Compound, Space group, Theory, Remark, Mixing enthalpy with respect to C2/c AuAlS2 and C2/c AuAlSe2 [meV atom⁻¹]
Au2Al2SeS3, P1, r2SCAN+rVV10, doubtful: it includes the strain energy of another functional's geometry, 8.761